Simulation summary

ordered GaSbSe1.5Te1.5 in C2/m, monoclinic by PBEsol → conventional cell volume (20 atoms) 536.4 Å³